DFT-r2SCAN run on Ga5ZnMg6 in Cmmm finished: R at λ = 450 nm = 79 %, R at λ = 550 nm = 69 %, R at λ = 633 nm = 74 %, R at λ = 650 nm = 72 %
r²SCAN+rVV10 run on Ba8RhN2 in C2/m finished: unscreened plasma frequency = 0.97 eV, Fermi-surface rms average of vF = 2.04 ×10⁵ m/s, bulk resistivity × electron mean free path = 115 ×10⁻¹⁶ Ω m², smallest principal plasma frequency = 0.85 eV, max. plasma freq. = 1.15 eV, ρλ along the most favorable axis = 88.1 ×10⁻¹⁶ Ω m²
DFT-HSE06 run on ScInLi2SSe3 in P1 finished: formation energy from the elements = -1.3 eV per atom
r²SCAN with HSE06 band edges run on AgNa₃O₂ in Ibam, orthorhombic, holmium dopant on a sodium site, crystallographic site 4a located at 0, 0, 0.25 (remark: further charges may be stable; 4f levels left out) finished: (2+/1+) charge transition level above the VBM = 1.65 eV, (2+/1+) charge transition level below the CBM = 0.63 eV, (1+/0) charge transition level above the VBM = 2.09 eV